Task: estimate the r²SCAN result for K4SiSe4 (P-42_1c, #114).
Answer: conventional cell volume (18 atoms) 591.1 Å³

Q: What does r²SCAN give for Lu3In2Ga7O18 (Cm)?
A: The unit cell volume is 738.6 Å³ and the number of formula units Z is 2.

Task: estimate the MACE-MPA-0 (machine-learned potential) result for LiNbO3-type ZnGeO3 (R3c, #161).
Answer: unit cell volume (hexagonal axes, Z = 6) 298.3 Å³

Task: estimate the PBE result for TaNbP2 (Imm2, #44).
Answer: volume of the unit cell 127.4 Å³ and number of atoms in the cell 8

Task: estimate the MACE-MPA-0 (machine-learned potential) result for In2PSb (I-42d, #122).
Answer: unit cell volume 491.9 Å³ and number of atoms in the cell 16

Task: estimate the HISS result for ZrMoN (Pmn2_1, #31).
Answer: volume of the conventional unit cell (6 atoms) 80.67 Å³ and volume per atom 13.44 Å³

Q: What does r²SCAN give for PtCdZn2 (I4/mmm, #139)?
A: The cell volume V is 124.1 Å³ and the number of formula units Z is 2.

Task: estimate the r²SCAN result for ZrOS (P213).
Answer: conventional cell volume 187.4 Å³, number of atoms in the cell 12 and volume per atom 15.62 Å³

Q: What does PET-OMAD-S (machine-learned potential) give for CdRhPdZn (F-43m)?
A: The volume of the conventional unit cell (Z = 4) is 237.6 Å³.

Task: estimate the r²SCAN result for Mg5ZnIn8 (I-4).
Answer: unit cell volume 671.2 Å³, number of atoms in the cell 28 and volume per atom 23.97 Å³

Task: estimate the r2SCAN+rVV10 result for CuCdI3 (P-3m1, #164).
Answer: unit cell volume 324.8 Å³ and number of atoms in the cell 10

Q: What does HSE06 give for KGaSb4 (Pnma)?
A: The unit cell volume is 802.6 Å³, the number of atoms in the cell is 24 and the volume per atom is 33.44 Å³.